Computed values

TlSnCl3 [R3c], neutral tin on the thallium site (Sn_{Tl}), 30-atom host supercell | DFT-r2SCAN | calculated largest gap near EF: 1.350 eV | calculated HOMO-LUMO energy gap ΔEHL: 0.887 eV
ZrTiAg2Ge4 [P4mm] | DFT-r2SCAN | shortest Ag–Ag bond length: 2.70 Å | shortest Ge–Ge bond length: 2.70 Å | NN Ag–Ge separation: 2.74 Å | NN Ti–Ge separation: 2.77 Å | NN Zr–Ge separation: 2.80 Å
Ag8Al2P [C2/m], with the lattice vectors of Pd8Al2P | DFT-PBEsol | calculated band-gap energy: 0.00 eV
FrIrO3 [P6_3/mmc] | DFT-r2SCAN | spectral position of the reflectivity minimum: 390 nm | reflectance R(λ_dip): 5 %